Simulation summary

Mn3Cu in Pm-3m by DFT-PBEsol (remark: other calculations of this phase find no net moment) -> magnetic moment 1.32 μB/formula unit
Y3C2 in P-3m1 by r²SCAN+rVV10 (remark: the magnetic order is undecided) -> total spin moment 0.00 μB/formula unit
Sr2Cu2O5 in P4/mmm by DFT (r2SCAN) -> net moment per formula unit 0.67 μB
LuWN3 in R3c by r²SCAN+rVV10 -> magnetic moment 0.00 μB per formula unit
MoCrReB6 in P3m1 by DFT (r2SCAN) -> magnetic moment 0.00 μB/formula unit
CsY2CuTa4O14 in P21/c by hybrid DFT (HSE06) -> net moment per formula unit 0.00 μB
NaLaPb2 in P4/mmm by DFT (LDA) -> net magnetic moment 0.00 μB/formula unit
CdBe4Te5 in I-4m2 by r²SCAN+rVV10 -> magnetic moment 0.00 μB/formula unit
CoMnN2 in R3m by DFT (r2SCAN) -> magnetic moment 0.00 μB/formula unit
antimony selenobromide in Pnma by r²SCAN+D4 -> net magnetic moment 0.00 μB per formula unit
MgCu2-type ZrFe2 by LDA (VWN) -> net moment 2.74 μB/formula unit
Li3AlN2 in I-42d by DFT-PBE -> net moment per formula unit 0.00 μB